[r2SCAN+rVV10] CaTe (space group P63/mmc): field gradient Vzz (Ca) = -0.60 ×10²¹ V/m², field gradient's asymmetry (Ca) = 0.00, quadrupole coupling size (Ca) = 0.592 MHz, highest NQR line (Ca) = 0.127 MHz, field gradient Vzz (Te) = 3.01 ×10²¹ V/m², field gradient's asymmetry (Te) = 0.00
[r2SCAN] Na5AgAs2S8 (space group Pm), -0.75% uniaxial strain along [010]: lattice constant a = 6.839 Å, lattice constant b = 8.036 Å, lattice constant c = 7.459 Å, density = 2.549 g/cm³, mean distance to the nearest neighbour = 2.363 Å, shortest distance from Na to its first shell of neighbours = 2.674 Å
[r2SCAN+U] MnO3Zn (space group R-3): highest phonon frequency = 709 cm-1, mean phonon frequency = 387 cm-1, Debye temperature of the mean phonon frequency = 743 K, widest phonon gap = 54 cm-1, zero point energy = 72.0 meV/atom, isochoric specific heat at 298 K = 0.546 J/(g K)
[r2SCAN] FeNi4Rh (space group P6/mmm): colour CIELAB (L*) = 85, colour CIELAB (a*) = 0.00, colour CIELAB (b*) = -1, colour CIELAB (C*) = 1